1. ZrW₂O₈ (space group P2₁/m, no. 11): r2SCAN+rVV10 unit cell volume 298.5 Å³, number of atoms in the cell 22
2. AgCu₂In (space group P-6m2, no. 187): GGA-PBEsol unit-cell volume 69.25 Å³, number of formula units Z 1
3. CuMg(OH)₄ (space group P2₁/c, no. 14): r2SCAN+U+rVV10 cell volume V (Z = 4) 307.6 Å³
4. Rb₂LiNp₃O₁₂ (space group R-3m, no. 166): r²SCAN unit cell volume (hexagonal axes) 921.8 Å³, number of atoms in the cell 54
5. WNbO₄ (space group Cmmm, no. 65): MACE-MPA-0 (machine-learned potential) (remark: doubtful: it relaxed to a cell whose proportions differ from the given one's by over 8%) unit cell volume (Z = 2) 151.4 Å³
6. YNb (space group Pm-3m, no. 221): PET-OMat-S (machine-learned potential) unit cell volume 47.98 Å³, number of formula units Z 1, volume per atom 23.99 Å³
7. Ag₂ZnCl₄ (space group Fd-3m, no. 227): r2SCAN+rVV10 unit cell volume 1258 Å³, number of atoms in the cell 56, volume per atom 22.47 Å³
8. wurtzite AlN (space group P6₃mc, no. 186): GGA-PBEsol unit cell volume 42.37 Å³, number of formula units Z 2
9. Sc₁₄Sn₄B₁₈N₃ (space group P-3m1, no. 164): GGA-PBEsol volume of the conventional unit cell (Z = 1) 469.2 Å³
10. BaSrLi2Bi2Te6 (space group Pm): r²SCAN conventional cell volume 410.8 Å³, number of formula units Z 1, volume per atom 34.23 Å³
11. SrSO₄ (space group I4₁/amd, no. 141): HSE volume of the unit cell 340.6 Å³, number of formula units Z 4
12. Ba₂GaSn₂ (space group Cmc2₁, no. 36): r²SCAN unit cell volume (20 atoms) 744.1 Å³, volume per atom 37.20 Å³
13. BaSr2MgTe4 (space group Cmmm): GGA-PBEsol cell volume (Z = 2) 555.7 Å³
14. CsNaLiLaI₆ (space group R3, no. 146): WC cell volume V (hexagonal axes) 1249 Å³, number of formula units Z 3
15. Ce₂AgAuSn₂ (space group P3m1, no. 156): MACE-MPA-0 (machine-learned potential) cell volume 151.6 Å³, number of atoms in the cell 6, volume per atom 25.27 Å³
16. Cu₄Al₃GaTe₈ (space group C2, no. 5): r²SCAN cell volume V 876.3 Å³, number of formula units Z 2
17. Mn₂Ni₃Al (space group P-3m1, no. 164): r²SCAN unit cell volume 145.4 Å³, number of formula units Z 2, volume per atom 12.12 Å³
18. In₂PSb (space group P-4m2, no. 115): LDA cell volume V 232.0 Å³, number of formula units Z 2, volume per atom 29.01 Å³
19. BiRh₃S₆ (space group P2₁/c, no. 14): r2SCAN+rVV10 unit cell volume 1461 Å³, number of formula units Z 8, volume per atom 18.26 Å³
20. AgRhF₆ (space group P2₁/c, no. 14): r²SCAN unit cell volume (16 atoms) 222.7 Å³
21. cubic CsPbCl3 (space group Pm-3m): GGA-PBEsol volume of the unit cell 176.0 Å³, number of atoms in the cell 5
22. SrMg₂Au (space group Cmcm, no. 63): r²SCAN unit cell volume 418.7 Å³, number of formula units Z 4
23. LiAcHfO₄ (space group P4/nmm, no. 129): r²SCAN unit cell volume (14 atoms) 198.7 Å³
24. Rb₃Y₃TiS₈ (space group R-3m, no. 166): r2SCAN+rVV10 volume of the conventional unit cell (hexagonal axes) 1230 Å³, number of atoms in the cell 45
25. Sn₂SiS₄ (space group P2/c, no. 13): r2SCAN+rVV10 unit cell volume 368.8 Å³, number of formula units Z 2
26. BaPdZn₂ (space group R-3m, no. 166): GGA-PBEsol unit cell volume (hexagonal axes, Z = 3) 279.3 Å³
27. Pa₂Se₄I (space group Ima2, no. 46): r2SCAN+rVV10 conventional cell volume (28 atoms) 822.4 Å³, volume per atom 29.37 Å³
28. Hf₃Zr₂N₄ (space group C2/m, no. 12): GGA-PBEsol unit cell volume 231.3 Å³, number of atoms in the cell 18, volume per atom 12.85 Å³
29. Fr₂Zn₂Te₃ (space group C2/m, no. 12): r2SCAN+D3(BJ) cell volume V 530.7 Å³, number of atoms in the cell 14, volume per atom 37.91 Å³
30. La₂Ir₂Pt₂P₃ (space group I-4m2, no. 119): r²SCAN volume of the unit cell (Z = 2) 329.6 Å³
31. In₃Al₂AsSb₄ (space group R3m, no. 160): r²SCAN cell volume V (hexagonal axes) 944.2 Å³, number of atoms in the cell 30
32. α-BiB₃O₆ (space group C2, no. 5): GGA-PBE (remark: doubtful: it relaxed to a cell whose proportions differ from the given one's by over 8%) unit cell volume (20 atoms) 248.4 Å³